First-principles data

Within DFT (r2SCAN), CaLaCuAg [#216] is found to have an interband ε2 (3 eV) of 7.3 and an interband ε2 (5 eV) of 7.7.
Pd6Ag5Ga [Immm] was studied in DFT (r2SCAN), where its permittivity at 633 nm (ε1) equals -7.9 and its permittivity at 633 nm (ε2) equals 18.